{"compound": "OsSbSe", "space_group": "P21/c", "system": "neutral Sb vacancy, Sb-rich", "method": "r²SCAN", "energy of formation [eV]": 4.07}
{"compound": "BaCo2O4", "space_group": "Pmmn, no. 59", "method": "r²SCAN+U shifted to the HSE06 gap", "refractive index along the a axis at 589 nm": 2.32, "index of refraction for b-polarized light (589 nm)": 2.22, "nc(589 nm)": 2.34}
{"compound": "Ag2MgNiF6", "space_group": "Fm-3m, no. 225", "method": "r²SCAN+U shifted to the HSE06 gap", "optical absorption edge at 10 μm⁻¹ (direct transitions only) [eV]": 6.08, "direct absorption coefficient at 589 nm [per μm]": 0.00, "ideal solar cell efficiency for a 0.5 μm thick absorber with direct absorption only [%]": 0.0}
{"compound": "CsRbMgBr4", "space_group": "P21/m, no. 11", "method": "HSE06", "calculated min. direct gap [eV]": 5.35, "calculated SOC-corrected band gap [eV]": 5.28}
{"compound": "MgHg2S3", "space_group": "Imm2", "system": "Hg on Mg's site, in the growth that favours it most", "method": "r²SCAN+rVV10 with HSE06 band edges", "remark": "further charges may be stable", "defect formation energy of the +2 charge state for EF at the valence band edge [eV]": -0.16, "defect formation energy of the 0 charge state for EF at the valence band edge [eV]": 0.01}
{"compound": "stannous oxide", "space_group": "Pmn21, no. 31", "system": "+1.2% [100]/[001] shear strain", "method": "rVV10", "softest optical mode frequency at q = 0 (negative if unstable) [1/cm]": 93.46}
{"compound": "cesium tetrafluoroaurate(III)", "space_group": "Immm, no. 71", "method": "r²SCAN", "square root of the per-axis mean-square displacement (MSD) of Cs at 0 K [Å]": 0.048, "square root of the per-axis mean-square displacement (MSD) of Au at 0 K [Å]": 0.039, "square root of the per-axis mean-square displacement (MSD) of F at 0 K [Å]": 0.077}
{"compound": "Sr2Fe2OS2Cl2", "space_group": "I4/mmm", "method": "r²SCAN", "softest optical mode frequency at q = 0 (negative if unstable) [1/cm]": 60.97}
{"compound": "Ge3Te4", "space_group": "C2/m", "method": "HSEsol", "V/N [Å^3/atom]": 30.0}
{"compound": "cubic ThP(100) grown on orthorhombic Na2PtO2(001), lattice match 2", "method": "r²SCAN+rVV10", "smallest cross-interface atomic separation [Å]": 2.12, "interface dipole (ID) [eV]": 1.39}
{"compound": "Na2HfO3", "space_group": "Pnma", "method": "HSE06", "calculated min. direct gap [eV]": 5.14}
{"compound": "CuSiF6·4H2O", "space_group": "P21/c", "system": "(001) surface, ending in FH2 over FO", "method": "r²SCAN+rVV10", "filled surface-state level above Ev [eV]": 0.19, "lowest empty surface level below the bottom of the conduction band [eV]": 0.89, "direction-averaged surface stress (tensile positive) [N/m]": 0.6}
{"compound": "La2MgAu3Zn4", "space_group": "P-4m2, no. 115", "method": "r²SCAN", "spectral extent of optical hyperbolicity [eV]": 0.00, "average interband ε₂ between 800 and 2500 nm": 35}
{"compound": "Na2GaAlSn4", "space_group": "P21, no. 4", "method": "r²SCAN", "formation energy from the elements [eV/atom]": -0.18}
{"compound": "CoGe2", "space_group": "C2/m", "system": "(100) surface, 10.8 Å film", "method": "LDA", "average DOS within approximately ±0.2 eV of the Fermi level [states/eV per atom]": 0.524}
{"compound": "Sr3Ag9In2", "space_group": "Immm, no. 71", "method": "r²SCAN", "principal EFG component Vzz at the In site [×10²¹ V/m²]": -6.21, "quadrupole asymmetry parameter for indium": 0.94, "magnitude of the In quadrupole coupling constant [MHz]": 116, "highest-frequency In NQR line [MHz]": 17.9}